Simulation summary

formula  space group  method  result
CdI2-type hafnium(IV) selenide  -  PET-OMAD-S+D3(BJ) (machine-learned potential)  volume of the unit cell (Z = 1) 67.57 Å³; volume per atom 22.52 Å³
ZrTiSi2  Pmn21  DFT-PBE  volume of the unit cell 130.8 Å³; number of formula units Z 2
tetragonal Co₂Mg₄GeO₈  P4/nmm  r2SCAN+U  volume of the unit cell (Z = 2) 299.4 Å³
hexagonal calcium mercury germanide CaHgGe  P6₃/mmc  DFT-r2SCAN  volume of the unit cell 146.5 Å³; number of atoms in the cell 6
fluorite-type nickel disilicide  -  CHGNet 0.3.0 (machine-learned potential)  volume of the unit cell (12 atoms) 157.2 Å³
Ca2Bi2O7  Imma  SOGGA11  volume of the unit cell (44 atoms) 654.7 Å³; volume per atom 14.88 Å³
orthorhombic Ag₂GeTe₂S  Cmc2₁  r2SCAN+rVV10  volume of the unit cell 659.3 Å³; number of formula units Z 4; volume per atom 27.47 Å³
SrLa4Mg  P4/mmm  HISS  volume of the unit cell (Z = 1) 239.3 Å³
hexagonal calcium copper silicide CaCuSi  P6₃/mmc  DFT-r2SCAN  volume of the unit cell 120.5 Å³; number of formula units Z 2
monoclinic Sc₂BiSbO₈  P2  r2SCAN+rVV10  volume of the unit cell (Z = 1) 144.4 Å³; volume per atom 12.03 Å³
tetragonal intermetallic Ni₃Cu  I4/mmm  MEAM (force field)  volume of the unit cell 89.06 Å³; number of formula units Z 2
monoclinic intermetallic Ba₃SrAu  Cm  DFT-r2SCAN  volume of the unit cell 1021 Å³; number of formula units Z 4; volume per atom 51.04 Å³
delafossite CuYO₂  R3̄m  DFT-r2SCAN  volume of the unit cell (hexagonal axes, Z = 3) 183.7 Å³
skippenite (Bi₂Se₂Te)  R3̄m  PET-OMat-S+D3(BJ) (machine-learned potential)  volume of the unit cell (hexagonal axes, 15 atoms) 452.0 Å³
B-type gadolinium sesquioxide  -  rigid-ion Morse (force field)  volume of the unit cell 443.6 Å³; number of atoms in the cell 30
tetragonal SnCa₂GeP₄  I4̄  DFT-PBEsol  volume of the unit cell 384.2 Å³; number of atoms in the cell 16
tetragonal intermetallic ScTi₃Al₁₂  P4mm  DFT-PBE  volume of the unit cell 259.9 Å³; number of formula units Z 1
triclinic hafnium zirconium oxide Hf₇ZrO₁₆  P1  DFT-r2SCAN  volume of the unit cell 267.8 Å³; number of atoms in the cell 24
tetragonal HfSiSe₄  I4₁/a  DFT-r2SCAN  volume of the unit cell 526.4 Å³; number of formula units Z 4; volume per atom 21.93 Å³
MgZrO3  R-3c  DFT-PBEsol  volume of the unit cell (hexagonal axes, 30 atoms) 358.8 Å³
orthorhombic Pb₂GeMgTe₄  Cmmm  PET-OMat-S (machine-learned potential)  volume of the unit cell 507.0 Å³; number of formula units Z 2; volume per atom 31.69 Å³
rhombohedral Ti₄UC₂N₃  R3̄m  DFT-r2SCAN  volume of the unit cell (hexagonal axes, Z = 3) 317.4 Å³
tetragonal thorium nickel arsenide ThNiAs₂  P4/nmm  DFT-r2SCAN  volume of the unit cell (Z = 2) 156.2 Å³; volume per atom 19.52 Å³
SnPb4CGe4  I-4m2  DFT-r2SCAN  volume of the unit cell (Z = 2) 569.1 Å³
BaSrSi4  C2221  DFT-PBEsol  volume of the unit cell 569.4 Å³; number of formula units Z 4
hexagonal zirconium gallium nitride Zr₂GaN  P6₃/mmc  DFT-r2SCAN  volume of the unit cell (Z = 2) 128.9 Å³; volume per atom 16.11 Å³
monoclinic Al₂Ga₅InP₆Sb₂  Pm  MACE-MPA-0+D3(BJ) (machine-learned potential)  volume of the unit cell (16 atoms) 361.7 Å³
tetragonal intermetallic ZrPt₈  I4/mmm  DFT-r2SCAN  volume of the unit cell (18 atoms) 283.0 Å³; volume per atom 15.72 Å³
trigonal calcium magnesium hafnium phosphide CaMg₂Hf₉P₃  P3̄m1  DFT-PBEsol  volume of the unit cell 339.5 Å³; number of formula units Z 1; volume per atom 22.63 Å³
hexagonal intermetallic ScTiPt  P6̄2m  rVV10+SOC  volume of the unit cell 170.4 Å³; number of atoms in the cell 9; volume per atom 18.94 Å³
ZrVP  Pnma  DFT-PBE  volume of the unit cell 184.4 Å³; number of formula units Z 4
rhombohedral magnesium chromium nitride MgCrN₂  R3̄m  DFT-r2SCAN  volume of the unit cell (hexagonal axes) 110.3 Å³; number of atoms in the cell 12; volume per atom 9.190 Å³